Computed values

WTl$_6$O$_{12}$ (#148) by HSE06 -> cell volume V (hexagonal axes, Z = 3) 767.2 Å³
AuAm2P2O (C2/m) by r2SCAN -> cell volume V (Z = 4) 474.2 Å³
Pt$_3$CoFe$_4$ (#123) by PBEsol -> cell volume V 102.6 Å³, number of formula units Z 1, volume per atom 12.82 Å³
FeThY$_2$C$_3$ (#123) by r2SCAN -> cell volume V (Z = 1) 119.8 Å³
ytterbium tungsten fluoride YbWF6 (Fm-3m) by SevenNet-0 (machine-learned potential) -> cell volume V (32 atoms) 618.7 Å³
Ti$_2$SrPbO$_6$ (#123) by SevenNet-0 (machine-learned potential) -> cell volume V (Z = 1) 123.9 Å³, volume per atom 12.39 Å³
SnPd$_6$La$_2$B (#166) by r2SCAN -> cell volume V (hexagonal axes, 30 atoms) 584.4 Å³
Cu$_2$AuNi$_3$Sb$_2$ (#38) by MACE-MPA-0 (machine-learned potential) -> cell volume V (16 atoms) 238.0 Å³
Pb$_2$SnCGe$_2$ (#119) by PET-OMat-S (machine-learned potential) -> cell volume V 328.2 Å³, number of atoms in the cell 12
Ti$_2$BN (#63) by r2SCAN+D3(BJ)-ATM -> cell volume V 160.1 Å³, number of formula units Z 4
InGaAsSb (P-4m2) by SOGGA11-X -> cell volume V (8 atoms) 231.5 Å³, volume per atom 28.93 Å³
Zn$_2$Mg$_{15}$Y$_2$ (#166) by r2SCAN -> cell volume V (hexagonal axes, 57 atoms) 1304 Å³, volume per atom 22.87 Å³
ZnHgPb$_2$Te$_4$ (#25) by HSE06 -> cell volume V 315.8 Å³, number of formula units Z 1, volume per atom 39.48 Å³
NiTi$_3$Si$_8$ (#221) by PBEsol -> cell volume V (12 atoms) 193.9 Å³, volume per atom 16.16 Å³
Bi$_2$Ge$_3$S$_6$ (#160) by r2SCAN+rVV10 -> cell volume V (hexagonal axes) 757.4 Å³, number of atoms in the cell 33
Sn$_3$Si (#156) by PBEsol -> cell volume V 122.9 Å³, number of formula units Z 1
Mo2Ru3RhSi2 (I4mm) by PET-OMat-S (machine-learned potential) -> cell volume V (Z = 2) 219.0 Å³, volume per atom 13.69 Å³
NiCu5 (C2/m) by PBE -> cell volume V (Z = 2) 141.8 Å³
ordered Mg$_{0.5}$Zn$_{0.5}$ThN$_2$ (#25) by HSE06 -> cell volume V 125.1 Å³, number of atoms in the cell 8
BaK$_2$GeO$_4$ (#82) by PBEsol -> cell volume V 319.1 Å³, number of atoms in the cell 16
Au3In3Sn4Bi2 (P3m1) by r2SCAN -> cell volume V (Z = 1) 320.0 Å³
In$_4$Ti$_2$Ca (#139) by rev-vdW-DF2 -> cell volume V 312.6 Å³, number of atoms in the cell 14
Sn$_2$Au$_2$CuIn (#71) by PBE -> cell volume V 253.4 Å³, number of formula units Z 2, volume per atom 21.12 Å³
Fe5PtPdNi (Amm2) by EAM (force field) -> cell volume V 194.8 Å³, number of atoms in the cell 16, volume per atom 12.18 Å³